DFT results

DFT (r2SCAN) gives orthorhombic Zn(H₂PO₂)₂ (Pmma, orthorhombic) a unit-cell volume (Z = 2) of 255.0 Å³.

PET-OMat-S (machine-learned potential) predicts that Rb4AuI2Cl (Imma) has a unit-cell volume (Z = 4) of 1505 Å³ and a volume per atom of 47.04 Å³.

DFT (r2SCAN) gives La3O4At (P4/mmm) a unit-cell volume of 171.6 Å³ and a number of atoms in the cell of 8.

optB88-vdW predicts that trigonal Pt₃SSe₅ (P3m1, trigonal) has a unit-cell volume of 195.3 Å³ and a number of atoms in the cell of 9.